## Ag4Au4In (I4/mmm)
r²SCAN results
unscreened plasma energy of free electrons: 7.53 eV
least unscreened plasma energy over polarisations: 7.44 eV
plasmonic quality −ε1/ε2 at 633 nm: 3.2
sunlight absorbed by an opaque piece: 18 %
daylight through a 10 nm film: 46 %
width of hyperbolic range: 0.00 eV

## C10H6Cl4CuF2N2 (P-1)
HSE results
calculated least direct gap: 3.41 eV